compound; space group; method; result
Ca3ZnO4; Pm-3m; SevenNet-0 (machine-learned potential); "cell volume 105.1 Å³; number of formula units Z 1"
ScAlCS; P63mc; r²SCAN+rVV10; "conventional cell volume 118.7 Å³; number of atoms in the cell 8; volume per atom 14.84 Å³"
NbWB; Cmcm; DFT (r2SCAN); "unit cell volume 154.9 Å³; number of formula units Z 4; volume per atom 12.91 Å³"
Ta2O5; Pmm2; DFT-PBE; "unit cell volume (14 atoms) 178.4 Å³; volume per atom 12.74 Å³"
LaTi2CoPd; I4mm; DFT (LDA); conventional cell volume (Z = 2) 180.0 Å³
WGeSi; I4mm; DFT-PBE; unit cell volume (6 atoms) 87.35 Å³
NiIn3; Pm-3m; PET-OMat-S (machine-learned potential); volume of the unit cell (Z = 1) 83.67 Å³
Ba3SiS5; P-43m; SevenNet-0+D3(BJ) (machine-learned potential); "unit-cell volume 278.8 Å³; number of atoms in the cell 9"